We ran r²SCAN on SrY₂Rh₉ in R3̄m and found that its mean Bader basin volume V_Bader of Sr is 16.2 Å³, its mean Bader basin volume V_Bader of Y is 14.7 Å³ and its mean Bader basin volume V_Bader of Rh is 18.1 Å³.

We ran PET-OMat-S (machine-learned potential) on the (001) surface of ScAu8Ga2 in C2/m (13.0 Å film) and found that its surface energy σ is 0.7 J/m².

When selenium on the arsenic site (Se_As) in K₃Ag₃As₂ in R3̄m (in the growth regime where the defect forms most readily) is calculated with r²SCAN+rVV10 with HSE06 band edges (remark: further charges may be stable), the formation energy (EF = Eg/2) is 0.87 eV.

When a two-dimensional (2D) nanosheet of Mo₅Se₉Te in Cm (1-layer-thick film) is calculated with r²SCAN+D3(BJ), the cleaving energy is 0.4 J/m².